{"compound": "AuCo2Sn", "space_group": "No. 187", "method": "SevenNet-l3i5 (machine-learned potential)", "cell volume V (Z = 1) [Å³]": 68.25}
{"compound": "CsKS", "space_group": "R-3m", "method": "PBEsol+D3(BJ)", "volume of the unit cell (hexagonal axes) [Å³]": 644.2, "number of atoms in the cell": 18}
{"compound": "L12 Zr3Al", "method": "PBE", "volume of the conventional unit cell (4 atoms) [Å³]": 84.04}
{"compound": "C5H12ClN3O2", "space_group": "No. 4", "method": "r2SCAN+rVV10", "unit cell volume (Z = 2) [Å³]": 386.4, "volume per atom [Å³]": 8.400}